DFT results

V2MoO8 (space group C2/m)
functional: PET-OMAD-S (machine-learned potential)
unit cell volume (22 atoms): 273.1 Å³